DFT results

At the SCAN+rVV10 level, Sr2CuPdAl6 (Amm2) shows an average volume per atom of 20.2 Å³ per atom.